Simulation summary

Formula  Symmetry  Theory  Result
ScZrN  P6̄m2  HSEsol  unit cell volume (6 atoms) 92.78 Å³
Mg3ZrSn2O9  P-3m1  SevenNet-l3i5 (machine-learned potential)  unit cell volume (Z = 1) 208.1 Å³
BaSr2SiO5  Fmmm  r2SCAN+D3(BJ)  cell volume V (72 atoms) 1077 Å³; volume per atom 14.96 Å³
Cs2ZnGeTe4  I-42m  r2SCAN+SOC  unit cell volume (Z = 2) 607.2 Å³; volume per atom 37.95 Å³
rhombohedral lanthanum gallate  R3̄c  WC  conventional cell volume (hexagonal axes, 30 atoms) 355.6 Å³
Zn₃HfSe₂Br₆  P2₁/c  PBEsol  unit-cell volume (24 atoms) 655.0 Å³; volume per atom 27.29 Å³
TaAlGe  Fdd2  r2SCAN  volume of the conventional unit cell (Z = 8) 385.0 Å³; volume per atom 16.04 Å³
Ta₂Re  I4/mmm  SevenNet-0 (machine-learned potential)  conventional cell volume 103.2 Å³; number of formula units Z 2
C₁₁H₁₆N₂O₂S  P1̄  r2SCAN+rVV10  volume of the unit cell 539.5 Å³; number of atoms in the cell 64
LuZn5  P6/mmm  r2SCAN  conventional cell volume (Z = 1) 96.48 Å³
ordered Al₂SiSe₀.₅S₀.₅  C2  WC  cell volume V 358.6 Å³; number of atoms in the cell 16
NaBiHf₂O₆  Amm2  HSE06  volume of the unit cell 274.0 Å³; number of atoms in the cell 20
aluminum monoselenide (AlSe)  Immm  HISS  cell volume 79.11 Å³; number of atoms in the cell 4; volume per atom 19.78 Å³
thiourea (CH₄N₂S)  P2₁/c  r2SCAN+D3(BJ)  cell volume V 367.3 Å³; number of formula units Z 4
Sc₆Ir₃NiPd₂  Cmmm  PET-OMat-S (machine-learned potential)  volume of the conventional unit cell 412.2 Å³; number of atoms in the cell 24; volume per atom 17.17 Å³
Sr₂Ni₃  Immm  PBEsol  volume of the conventional unit cell (Z = 2) 194.7 Å³
Li₂HgGeSe₄  I4̄2m  HSE06  unit cell volume (16 atoms) 394.4 Å³
Nb3Sb  Pm-3n  PW91  volume of the unit cell 148.3 Å³; number of formula units Z 2
SnHg₂ZnS₄  I4̄2m  PBEsol0+SOC  unit cell volume (Z = 2) 396.8 Å³; volume per atom 24.80 Å³
Ca2TiNbO6  P4/mmm  PBE  unit cell volume 124.2 Å³; number of atoms in the cell 10
Y₁₀PN  P2/m  optB88-vdW  unit cell volume 340.5 Å³; number of atoms in the cell 12; volume per atom 28.37 Å³
Hg5SSeTe3  R3m  Stillinger-Weber (force field)  unit cell volume (hexagonal axes) 919.3 Å³; number of formula units Z 3
NaRbTa2S4  P-3m1  PBEsol  conventional cell volume 150.6 Å³; number of atoms in the cell 8; volume per atom 18.83 Å³
Ni5Pt3  P2/m  r2SCAN  volume of the conventional unit cell 100.9 Å³; number of atoms in the cell 8
Sc₄Po₃Te  Pm3̄m  optB88-vdW  unit cell volume 221.5 Å³; number of atoms in the cell 8
Y₃Pt₃BiSb₂  I4̄m2  PBE  conventional cell volume 443.5 Å³; number of atoms in the cell 18
TaSi3Ge4  P-43m  r2SCAN+rVV10  cell volume V (8 atoms) 180.6 Å³
Ba₃RuSb₂O₆  P3̄m1  r2SCAN  cell volume 204.8 Å³; number of formula units Z 1; volume per atom 17.07 Å³
MoPd2Cu  I4/mmm  MACE-MPA-0 (machine-learned potential)  unit cell volume (8 atoms) 115.9 Å³
WRu₃Ge₄  R3  PBEsol  conventional cell volume (hexagonal axes) 344.8 Å³; number of atoms in the cell 24; volume per atom 14.37 Å³
Sr₂AgCu  R3m  PBEsol  unit-cell volume (hexagonal axes) 390.9 Å³; number of formula units Z 3; volume per atom 32.58 Å³
SrSc₂InGe  I4mm  r2SCAN  conventional cell volume (10 atoms) 268.3 Å³